DFT results

Nb3Mn [Cmcm] | r²SCAN (remark: metallic, and in good metals electrons carry most of the heat) | B/G ratio 2.60 | v_l 4.99 km s⁻¹ | transverse speed of sound 2.52 km s⁻¹ | mean sound velocity v_m 2.82 km s⁻¹ | Debye temperature θ_D 328 K | lower limit of lattice thermal conductivity 0.85 W/(m·K)
Ag3SnSe3 [R-3] | r²SCAN (remark: metallic, and in good metals electrons carry most of the heat) | B/G ratio 2.34 | v_l 3.06 km s⁻¹ | transverse speed of sound 1.59 km s⁻¹ | mean sound velocity v_m 1.78 km s⁻¹ | Debye temperature θ_D 185 K | lower limit of lattice thermal conductivity 0.42 W/(m·K)